Simulation summary

Task: estimate the r2SCAN+rVV10 result for amorphous B59N30H11 at 1.821 g/cm³ (remark: a learned potential made the glass).
Answer: system pressure -0.9 GPa